DFT results

formula	symmetry	case	method	remark	result
Ta4Ba5O15	No. 164	O_i defect	r2SCAN with HSE06 band edges	-	ZPL energy for electron capture by the +1 charge state 3.38 eV; Franck-Condon shift d_FC for capture of an electron by a center of charge +1 1.49 eV; average phonon energy ⟨ħω⟩ for electron trapping at a defect of charge +1 57 meV; lower bound on the Huang–Rhys factor S for electron capture in charge state +1 26.2; configuration-coordinate crossing-point barrier for electron capture by the +1 charge state 0.59 eV; PL peak position for radiative electron capture by the +1 charge state 1.88 eV
defect chalcopyrite zinc gallium selenide	No. 82	Li_Zn defect	r2SCAN with HSE06 band edges	further charges may be stable	ZPL energy for electron capture by the 0 charge state 2.10 eV; Franck-Condon shift d_FC for capture of an electron by a center of charge 0 0.40 eV; average phonon energy ⟨ħω⟩ for electron trapping at a defect of charge 0 22 meV; lower bound on the Huang–Rhys factor S for electron capture in charge state 0 18.3; configuration-coordinate crossing-point barrier for electron capture by the 0 charge state 1.77 eV; PL peak position for radiative electron capture by the 0 charge state 1.69 eV
InCdAsS	No. 160	V_In defect	r2SCAN+rVV10 with HSE06 band edges	further charges may be stable	zero-phonon energy for hole capture at a centre of charge -2 0.69 eV
rock-salt barium oxide	No. 225	Na_Ba defect	r2SCAN with HSE06 band edges	-	ZPL energy for electron capture by the 0 charge state 2.95 eV
MgTe2O5	No. 60	V_O defect, 8d site (0.19, 0.21, 0.18)	r2SCAN with HSE06 band edges	further charges may be stable	ZPL energy for electron capture by the +2 charge state 2.24 eV; Franck-Condon shift d_FC for capture of an electron by a center of charge +2 1.47 eV; average phonon energy ⟨ħω⟩ for electron trapping at a defect of charge +2 27 meV; lower bound on the Huang–Rhys factor S for electron capture in charge state +2 54.7; configuration-coordinate crossing-point barrier for electron capture by the +2 charge state 0.10 eV; PL peak position for radiative electron capture by the +2 charge state 0.76 eV
BeAg2GeSe4	No. 82	Sb_Ge defect	r2SCAN with HSE06 band edges	-	zero-phonon energy for hole capture at a centre of charge 0 0.93 eV; relaxation energy E_rel (hole capture, initial charge 0) 0.28 eV; average phonon energy for hole capture in charge state 0 23 meV; lower limit on the Huang–Rhys factor for hole capture by a center of charge 0 12.2; classical energy barrier for hole capture by multiphonon emission at charge 0 0.37 eV; photoluminescence peak energy for radiative recombination of a valence-band hole with the defect in charge state 0 0.65 eV
HfGe2O6	C2/c	Sb on Ge's site	r2SCAN with HSE06 band edges	-	zero-phonon energy for hole capture at a centre of charge -1 3.63 eV; relaxation energy E_rel (hole capture, initial charge -1) 1.38 eV; average phonon energy for hole capture in charge state -1 58 meV; lower limit on the Huang–Rhys factor for hole capture by a center of charge -1 23.6; photoluminescence peak energy for radiative recombination of a valence-band hole with the defect in charge state -1 2.25 eV
YBiP2O8	No. 119	Mg_Y defect	r2SCAN with HSE06 band edges	further charges may be stable	ZPL energy for electron capture by the 0 charge state 5.37 eV; Franck-Condon shift d_FC for capture of an electron by a center of charge 0 1.26 eV; average phonon energy ⟨ħω⟩ for electron trapping at a defect of charge 0 72 meV; lower bound on the Huang–Rhys factor S for electron capture in charge state 0 17.6; configuration-coordinate crossing-point barrier for electron capture by the 0 charge state 3.34 eV; PL peak position for radiative electron capture by the 0 charge state 4.11 eV
gold(III) oxide	No. 43	V_O defect, 8a (0, 0, 0.06)	r2SCAN with HSE06 band edges	-	zero-phonon energy for hole capture at a centre of charge -1 1.95 eV; relaxation energy E_rel (hole capture, initial charge -1) 0.08 eV; photoluminescence peak energy for radiative recombination of a valence-band hole with the defect in charge state -1 1.87 eV; PL FWHM (300 K, hole capture, initial charge -1) 0.15 eV
LaOS	No. 64	V_S defect	r2SCAN with HSE06 band edges	-	zero-phonon energy for hole capture at a centre of charge -1 1.65 eV; classical energy barrier for hole capture by multiphonon emission at charge -1 0.01 eV
silicon oxide phosphate	No. 148	C_O defect, Wyck. 18f, x/a = 0.08, y/b = 0.87, z/c = 0.14	r2SCAN with HSE06 band edges	-	zero-phonon energy for hole capture at a centre of charge -1 4.63 eV; relaxation energy E_rel (hole capture, initial charge -1) 2.82 eV; average phonon energy for hole capture in charge state -1 53 meV; lower limit on the Huang–Rhys factor for hole capture by a center of charge -1 53.7; classical energy barrier for hole capture by multiphonon emission at charge -1 0.29 eV; photoluminescence peak energy for radiative recombination of a valence-band hole with the defect in charge state -1 1.81 eV
Ga2InAs3	No. 9	As_Ga defect, 4a (0.0, 0.42, -0.0)	r2SCAN+rVV10 with HSE06 band edges	-	ZPL energy for electron capture by the +2 charge state 0.59 eV; Franck-Condon shift d_FC for capture of an electron by a center of charge +2 0.18 eV; average phonon energy ⟨ħω⟩ for electron trapping at a defect of charge +2 22 meV; lower bound on the Huang–Rhys factor S for electron capture in charge state +2 8.5; configuration-coordinate crossing-point barrier for electron capture by the +2 charge state 0.23 eV; PL peak position for radiative electron capture by the +2 charge state 0.41 eV
AuAgO2	No. 14	C_O defect	r2SCAN with HSE06 band edges	further charges may be stable	zero-phonon energy for hole capture at a centre of charge -1 1.40 eV; relaxation energy E_rel (hole capture, initial charge -1) 0.09 eV; photoluminescence peak energy for radiative recombination of a valence-band hole with the defect in charge state -1 1.31 eV; PL FWHM (300 K, hole capture, initial charge -1) 0.16 eV
GaLaOS2	No. 57	F_S defect, 4d site at (0.34, 0.51, 0.25)	r2SCAN with HSE06 band edges	-	zero-phonon energy for hole capture at a centre of charge -1 1.87 eV; relaxation energy E_rel (hole capture, initial charge -1) 0.96 eV; average phonon energy for hole capture in charge state -1 35 meV; lower limit on the Huang–Rhys factor for hole capture by a center of charge -1 27.6; classical energy barrier for hole capture by multiphonon emission at charge -1 0.22 eV; photoluminescence peak energy for radiative recombination of a valence-band hole with the defect in charge state -1 0.91 eV
Sn2Zn2AsP3	No. 5	V_As defect	r2SCAN with HSE06 band edges	-	ZPL energy for electron capture by the +1 charge state 0.81 eV; Franck-Condon shift d_FC for capture of an electron by a center of charge +1 0.14 eV; average phonon energy ⟨ħω⟩ for electron trapping at a defect of charge +1 26 meV; lower bound on the Huang–Rhys factor S for electron capture in charge state +1 5.5; configuration-coordinate crossing-point barrier for electron capture by the +1 charge state 0.77 eV; PL peak position for radiative electron capture by the +1 charge state 0.66 eV
delafossite CuGaO2	R-3m	Ga on Cu's site	r2SCAN with HSE06 band edges	further charges may be stable	zero-phonon energy for hole capture at a centre of charge 0 1.31 eV; relaxation energy E_rel (hole capture, initial charge 0) 0.33 eV; average phonon energy for hole capture in charge state 0 59 meV; lower limit on the Huang–Rhys factor for hole capture by a center of charge 0 5.5; classical energy barrier for hole capture by multiphonon emission at charge 0 0.74 eV; photoluminescence peak energy for radiative recombination of a valence-band hole with the defect in charge state 0 0.98 eV